compound & symmetry & theory & result \\
\hline
trigonal NaLiSO4 & - & r2SCAN shifted to the HSE06 gap & onset of direct absorption at 1 per μm 8.81 eV; computed onset above band gap 1.13 eV; onset of direct absorption at 10 per μm 9.63 eV; direct absorption at 589 nm 0.00 per μm; efficiency of an ideal solar cell 0.5 μm thick by direct absorption 0.0 % \\
tetragonal Y2Au4AlSi3 & P-4m2 & r²SCAN & wavelength (dip in reflectance) 720 nm; reflectance (dip in reflectance) 46 % \\